crystal & space group & functional & formation energy [eV/atom] \\
\hline
Cu$_{2}$NiTeO$_{6}$ & I2$_{1}$2$_{1}$2$_{1}$ & r2SCAN+U & -1.05 \\